According to DFT-r2SCAN, Ag2PtBa5O (space group Cmc21, No. 36) has a Drude plasma frequency of 1.56 eV, a v_F,rms of 2.50 ×10⁵ m/s, a resistivity–mean free path product (ρλ) of 54.7 ×10⁻¹⁶ Ω m², a plasma frequency along the direction where it is lowest of 1.41 eV, a maximum plasma frequency of 1.64 eV and a resistivity × MFP along the best axis of 50.8 ×10⁻¹⁶ Ω m².

According to DFT-r2SCAN, FeSc6Te2 (space group P-62m, No. 189) has a Drude plasma frequency of 1.96 eV, a v_F,rms of 1.91 ×10⁵ m/s, a resistivity–mean free path product (ρλ) of 27.7 ×10⁻¹⁶ Ω m², a plasma frequency along the direction where it is lowest of 1.47 eV, a maximum plasma frequency of 2.69 eV and a resistivity × MFP along the best axis of 16.4 ×10⁻¹⁶ Ω m².

At the DFT-r2SCAN level, TaRuSr2O6 (space group C2/m, No. 12) shows a Drude plasma frequency of 1.71 eV, a v_F,rms of 2.29 ×10⁵ m/s, a resistivity–mean free path product (ρλ) of 41.1 ×10⁻¹⁶ Ω m², a plasma frequency along the direction where it is lowest of 1.59 eV, a maximum plasma frequency of 1.82 eV and a resistivity × MFP along the best axis of 35.9 ×10⁻¹⁶ Ω m².

According to DFT-r2SCAN, Mn2LaAsN2 (space group P21/m, No. 11) has a Drude plasma frequency of 1.08 eV, a v_F,rms of 2.09 ×10⁵ m/s, a resistivity–mean free path product (ρλ) of 108 ×10⁻¹⁶ Ω m², a plasma frequency along the direction where it is lowest of 0.27 eV, a maximum plasma frequency of 1.81 eV and a resistivity × MFP along the best axis of 41.7 ×10⁻¹⁶ Ω m².

According to DFT-r2SCAN, Au3La2Sb (space group Pmm2, No. 25) has a Drude plasma frequency of 3.01 eV, a v_F,rms of 4.48 ×10⁵ m/s, a resistivity–mean free path product (ρλ) of 26.2 ×10⁻¹⁶ Ω m², a plasma frequency along the direction where it is lowest of 1.91 eV, a maximum plasma frequency of 3.53 eV and a resistivity × MFP along the best axis of 19.4 ×10⁻¹⁶ Ω m².

At the DFT-r2SCAN level, ordered Sc2Mg0.5Zn0.5 (space group P4/mmm, No. 123) shows a Drude plasma frequency of 2.42 eV, a v_F,rms of 2.78 ×10⁵ m/s, a resistivity–mean free path product (ρλ) of 26.0 ×10⁻¹⁶ Ω m², a plasma frequency along the direction where it is lowest of 1.10 eV, a maximum plasma frequency of 2.86 eV and a resistivity × MFP along the best axis of 18.9 ×10⁻¹⁶ Ω m².

At the DFT-r2SCAN level, PdFeCa2N (space group P4/mmm, No. 123) shows a Drude plasma frequency of 1.88 eV, a v_F,rms of 4.48 ×10⁵ m/s, a resistivity–mean free path product (ρλ) of 66.6 ×10⁻¹⁶ Ω m², a plasma frequency along the direction where it is lowest of 1.67 eV, a maximum plasma frequency of 2.23 eV and a resistivity × MFP along the best axis of 54.1 ×10⁻¹⁶ Ω m².

According to DFT-r2SCAN, Nb3SiC (space group Cmcm) has a Drude plasma frequency of 3.62 eV, a v_F,rms of 4.04 ×10⁵ m/s, a resistivity–mean free path product (ρλ) of 17.1 ×10⁻¹⁶ Ω m², a plasma frequency along the direction where it is lowest of 2.80 eV, a maximum plasma frequency of 4.64 eV and a resistivity × MFP along the best axis of 12.0 ×10⁻¹⁶ Ω m².

At the DFT-r2SCAN level, ZnAuNiLa2 (space group P21/m, No. 11) shows a Drude plasma frequency of 2.98 eV, a v_F,rms of 2.95 ×10⁵ m/s, a resistivity–mean free path product (ρλ) of 18.2 ×10⁻¹⁶ Ω m², a plasma frequency along the direction where it is lowest of 2.41 eV, a maximum plasma frequency of 3.38 eV and a resistivity × MFP along the best axis of 14.2 ×10⁻¹⁶ Ω m².

At the DFT-r2SCAN level, FeW4V5 (space group P4/mmm, No. 123) shows a Drude plasma frequency of 5.69 eV, a v_F,rms of 5.70 ×10⁵ m/s, a resistivity–mean free path product (ρλ) of 9.54 ×10⁻¹⁶ Ω m², a plasma frequency along the direction where it is lowest of 4.73 eV, a maximum plasma frequency of 6.11 eV and a resistivity × MFP along the best axis of 8.13 ×10⁻¹⁶ Ω m².

At the DFT-r2SCAN level, Ga3Pt8La3 (space group C2/m, No. 12) shows a Drude plasma frequency of 3.15 eV, a v_F,rms of 4.76 ×10⁵ m/s, a resistivity–mean free path product (ρλ) of 25.1 ×10⁻¹⁶ Ω m², a plasma frequency along the direction where it is lowest of 2.36 eV, a maximum plasma frequency of 4.15 eV and a resistivity × MFP along the best axis of 15.5 ×10⁻¹⁶ Ω m².

At the DFT-r2SCAN level, Zn4RhNiLa2 (space group Amm2, No. 38) shows a Drude plasma frequency of 3.94 eV, a v_F,rms of 4.88 ×10⁵ m/s, a resistivity–mean free path product (ρλ) of 16.5 ×10⁻¹⁶ Ω m², a plasma frequency along the direction where it is lowest of 3.18 eV, a maximum plasma frequency of 4.81 eV and a resistivity × MFP along the best axis of 11.1 ×10⁻¹⁶ Ω m².

According to DFT-r2SCAN, RhCo4Ti5 (space group P4/mmm, No. 123) has a Drude plasma frequency of 3.30 eV, a v_F,rms of 3.14 ×10⁵ m/s, a resistivity–mean free path product (ρλ) of 15.0 ×10⁻¹⁶ Ω m², a plasma frequency along the direction where it is lowest of 1.53 eV, a maximum plasma frequency of 3.89 eV and a resistivity × MFP along the best axis of 10.9 ×10⁻¹⁶ Ω m².

At the DFT-r2SCAN level, InPtTm (space group P-62m, No. 189) shows a Drude plasma frequency of 3.98 eV, a v_F,rms of 4.19 ×10⁵ m/s, a resistivity–mean free path product (ρλ) of 15.5 ×10⁻¹⁶ Ω m², a plasma frequency along the direction where it is lowest of 3.19 eV, a maximum plasma frequency of 5.22 eV and a resistivity × MFP along the best axis of 9.24 ×10⁻¹⁶ Ω m².

At the DFT-r2SCAN level, Sn7Zn2Ba3 (space group Cmmm, No. 65) shows a Drude plasma frequency of 3.25 eV, a v_F,rms of 5.73 ×10⁵ m/s, a resistivity–mean free path product (ρλ) of 29.4 ×10⁻¹⁶ Ω m², a plasma frequency along the direction where it is lowest of 2.35 eV, a maximum plasma frequency of 3.72 eV and a resistivity × MFP along the best axis of 23.4 ×10⁻¹⁶ Ω m².

At the r2SCAN+rVV10 level, ReRbCsS4 (space group P21/m, No. 11) shows a Drude plasma frequency of 0.67 eV, a v_F,rms of 1.08 ×10⁵ m/s, a resistivity–mean free path product (ρλ) of 129 ×10⁻¹⁶ Ω m², a plasma frequency along the direction where it is lowest of 0.49 eV, a maximum plasma frequency of 0.86 eV and a resistivity × MFP along the best axis of 85.0 ×10⁻¹⁶ Ω m².

At the DFT-r2SCAN level, Sr2Rh3CuSb4 (space group P-4m2) shows a Drude plasma frequency of 4.36 eV, a v_F,rms of 5.82 ×10⁵ m/s, a resistivity–mean free path product (ρλ) of 15.6 ×10⁻¹⁶ Ω m², a plasma frequency along the direction where it is lowest of 3.11 eV, a maximum plasma frequency of 4.87 eV and a resistivity × MFP along the best axis of 12.5 ×10⁻¹⁶ Ω m².

According to DFT-r2SCAN, Au2AgCa4 (space group Cm, No. 8) has a Drude plasma frequency of 2.81 eV, a v_F,rms of 3.98 ×10⁵ m/s, a resistivity–mean free path product (ρλ) of 26.6 ×10⁻¹⁶ Ω m², a plasma frequency along the direction where it is lowest of 2.57 eV, a maximum plasma frequency of 3.09 eV and a resistivity × MFP along the best axis of 22.9 ×10⁻¹⁶ Ω m².

According to r2SCAN+rVV10, PuAgBa2S5 (space group Cmc21, No. 36) has a Drude plasma frequency of 1.28 eV, a v_F,rms of 1.73 ×10⁵ m/s, a resistivity–mean free path product (ρλ) of 60.0 ×10⁻¹⁶ Ω m², a plasma frequency along the direction where it is lowest of 0.37 eV, a maximum plasma frequency of 1.79 eV and a resistivity × MFP along the best axis of 31.5 ×10⁻¹⁶ Ω m².

At the DFT-r2SCAN level, GaPt9Mn2 (space group P4/mmm, No. 123) shows a Drude plasma frequency of 4.57 eV, a v_F,rms of 3.98 ×10⁵ m/s, a resistivity–mean free path product (ρλ) of 10.3 ×10⁻¹⁶ Ω m², a plasma frequency along the direction where it is lowest of 4.17 eV, a maximum plasma frequency of 4.75 eV and a resistivity × MFP along the best axis of 9.65 ×10⁻¹⁶ Ω m².

According to DFT-r2SCAN, ScY2CSb (space group P4/mmm, No. 123) has a Drude plasma frequency of 4.21 eV, a v_F,rms of 4.73 ×10⁵ m/s, a resistivity–mean free path product (ρλ) of 13.7 ×10⁻¹⁶ Ω m², a plasma frequency along the direction where it is lowest of 4.21 eV, a maximum plasma frequency of 4.22 eV and a resistivity × MFP along the best axis of 13.5 ×10⁻¹⁶ Ω m².

At the DFT-r2SCAN level, SnLa2 (space group I4/mmm, No. 139) shows a Drude plasma frequency of 2.00 eV, a v_F,rms of 3.35 ×10⁵ m/s, a resistivity–mean free path product (ρλ) of 45.0 ×10⁻¹⁶ Ω m², a plasma frequency along the direction where it is lowest of 1.78 eV, a maximum plasma frequency of 2.10 eV and a resistivity × MFP along the best axis of 42.2 ×10⁻¹⁶ Ω m².

At the DFT-r2SCAN level, In7Pt2Ca (space group I4/mmm, No. 139) shows a Drude plasma frequency of 5.88 eV, a v_F,rms of 8.37 ×10⁵ m/s, a resistivity–mean free path product (ρλ) of 12.7 ×10⁻¹⁶ Ω m², a plasma frequency along the direction where it is lowest of 4.90 eV, a maximum plasma frequency of 6.31 eV and a resistivity × MFP along the best axis of 11.2 ×10⁻¹⁶ Ω m².

According to DFT-r2SCAN, AlPt5Mg4 (space group P4/mmm, No. 123) has a Drude plasma frequency of 5.86 eV, a v_F,rms of 8.41 ×10⁵ m/s, a resistivity–mean free path product (ρλ) of 14.0 ×10⁻¹⁶ Ω m², a plasma frequency along the direction where it is lowest of 5.82 eV, a maximum plasma frequency of 5.92 eV and a resistivity × MFP along the best axis of 13.6 ×10⁻¹⁶ Ω m².